* Y10PN (P2/m, no. 10): PET-MAD-S 1.6 (machine-learned potential) conventional cell volume (Z = 1) 354.0 Å³
* Ba16Ti7GeSe32 (Cm, no. 8): HSEsol conventional cell volume 3396 Å³, number of atoms in the cell 112, volume per atom 30.32 Å³
* C6H13ClN2 (Cmc21): DFT-LDA conventional cell volume 643.8 Å³, number of atoms in the cell 88
* beta-Sn3N4 (P63/m): DFT (PBEsol) conventional cell volume (14 atoms) 232.1 Å³, volume per atom 16.58 Å³
* GeSe2 (I-42d): DFT (PBEsol) conventional cell volume 325.5 Å³, number of atoms in the cell 12
* Sc6Au5 (Immm, no. 71): r2SCAN meta-GGA conventional cell volume 452.5 Å³, number of formula units Z 2
* AgCu24Ti3Mo4Se32 (I-42m, no. 121): r2SCAN meta-GGA conventional cell volume 2781 Å³, number of formula units Z 2
* Cd3HgZn3S7 (R3m, no. 160): DFT (PBEsol) conventional cell volume (hexagonal axes, 42 atoms) 938.5 Å³
* TlNiF7 (P21, no. 4): r2SCAN+U conventional cell volume 218.5 Å³, number of atoms in the cell 18
* CaMg3Mo4O16 (C2, no. 5): r2SCAN meta-GGA conventional cell volume 546.4 Å³, number of formula units Z 2, volume per atom 11.38 Å³
* Sr2GaZrS5 (Cmc21, no. 36): r2SCAN meta-GGA conventional cell volume (36 atoms) 828.0 Å³
* Sc3Pt2In (P4/mmm, no. 123): r2SCAN meta-GGA conventional cell volume 116.7 Å³, number of atoms in the cell 6
* ordered inverse spinel Mg2TiO4: r2SCAN meta-GGA conventional cell volume (Z = 4) 299.0 Å³
* BaTaNO2 (P4/mmm, no. 123): SCAN conventional cell volume 68.93 Å³, number of atoms in the cell 5
* KZn2(BO3)Cl2 (R32, no. 155): r2SCAN meta-GGA conventional cell volume (hexagonal axes, 27 atoms) 559.4 Å³
* cubic Rb2SnI6: PBEsol+D3 conventional cell volume (Z = 4) 1504 Å³, volume per atom 41.79 Å³